Simulation summary

formula; space group; method; energy above hull (E_hull) [meV atom⁻¹]; cohesive energy per atom [eV/atom]; density of states at the Fermi level [per eV per atom]; bare electronic specific heat coefficient γ [mJ/(mol K²)]; D_calc [g/cc]
Ca3In; P63/mmc; r2SCAN; 29; 2.52; 0.31; 2.96; 2.86